rev-vdW-DF2 run on SnSi2O6 [C2] finished: unit cell volume = 248.1 Å³, number of atoms in the cell = 18